First-principles data

DFT-r2SCAN predicts that ZrTi2TaN4 (P2/m) has an energy above the convex hull of 110 meV/atom, a crystal binding energy relative to isolated atoms of 6.96 eV/atom, an electronic density of states at the Fermi level N(EF) of 0.41 per eV per atom, an unenhanced Sommerfeld coefficient γ of 7.68 mJ/(mol K²), a mass density of 8.45 g/cm3 and a formation energy per atom including spin-orbit coupling of -1.687 eV/atom.
DFT-r2SCAN predicts that AlWV14 (Cmmm) has an energy above the convex hull of 26 meV/atom, a crystal binding energy relative to isolated atoms of 4.87 eV/atom, an electronic density of states at the Fermi level N(EF) of 1.00 per eV per atom, an unenhanced Sommerfeld coefficient γ of 37.8 mJ/(mol K²), a mass density of 7.01 g/cm3 and a formation energy per atom including spin-orbit coupling of -0.060 eV/atom.
DFT-r2SCAN predicts that AuNb4C2 (Cmcm) has an energy above the convex hull of 31 meV/atom, a crystal binding energy relative to isolated atoms of 6.83 eV/atom, an electronic density of states at the Fermi level N(EF) of 0.41 per eV per atom, an unenhanced Sommerfeld coefficient γ of 6.79 mJ/(mol K²), a mass density of 9.70 g/cm3 and a formation energy per atom including spin-orbit coupling of -0.506 eV/atom.
DFT-r2SCAN gives GaV3Nb2 (R-3m) an energy above the convex hull of 33 meV/atom, a crystal binding energy relative to isolated atoms of 5.14 eV/atom, an electronic density of states at the Fermi level N(EF) of 0.98 per eV per atom, an unenhanced Sommerfeld coefficient γ of 13.92 mJ/(mol K²) and a mass density of 7.51 g/cm3.
first-order quasi-harmonic phonons in HSE06 (with r²SCAN's k-mesh correction) predicts that beryllium silicate (Be2SiO4) (I-42d) has a mean linear thermal expansivity αV/3 at 300 K from HSE06 of 3.7 ppm/K, a mean linear thermal expansion coefficient from 300 to 1000 K calculated with HSE06 of 6.3 ppm/K, a thermodynamic Grüneisen parameter at 300 K calculated with the HSE06 hybrid functional of 0.79, a (∂P/∂T)_V at 300 K (HSE06) of 2.21 MPa/K, a Reuss bound on the bulk modulus at 300 K calculated with the HSE06 hybrid functional of 197.5 GPa and a constant-pressure heat capacity Cp at 300 K (HSE06) of 96.6 J/(mol K). Experiment gives Be2SiO4 (phenacite, R-3) a linear thermal expansion coefficient of 6.4 10⁻⁶/K, a Grüneisen parameter of 1.02 (high-temperature limit, thermal expansion), a bulk modulus of 212.8 GPa (single crystal, 298 K, adiabatic) and a heat capacity of 22.84 cal/(mol K) (298 K).
r²SCAN, harmonic predicts that Sc5C2Br9 (P-1) has a ratio of upper to lower edge energy of the lowest-energy phonon gap with the r2SCAN meta-GGA (taken as 1 if gapless) of 1.03, a phonon zero-point energy computed with the r2SCAN functional of 38.2 meV/atom and a vib. entropy (298 K, r2SCAN) of 571 J/(mol K).
r²SCAN+rVV10 predicts that methylammonium hexafluorosilicate (C2H12F6N2Si) (Pnnm) has a lattice vibrational entropy at 50 K of 39 J/(mol K), a lattice vibrational entropy at 100 K of 101 J/(mol K), a lattice vibrational entropy at 200 K of 214 J/(mol K), a lattice vibrational entropy at 298 K of 304 J/(mol K), a lattice vibrational entropy at 600 K of 518 J/(mol K) and a lattice vibrational entropy at 1000 K of 722 J/(mol K).
r²SCAN+rVV10, harmonic gives SrPt2As2 (P21/c) a phonon ω_max (r2SCAN+vdW) of 236 cm^-1, a vibrational contribution to the entropy at 298 K (r²SCAN with dispersion) of 205.5 J/(mol K), a frequency of the most unstable phonon mode in r2SCAN with van der Waals corrections (negative, or 0 if none is unstable) of 0 cm^-1, a 1D u_rms(Pt) at 0 K (r2SCAN+rVV10) of 0.03529 angstrom, a mean force constant of Pt (r2SCAN) of 106 N/m and a 1D u_rms(Pt) at 298 K (r2SCAN) of 0.097 angstrom.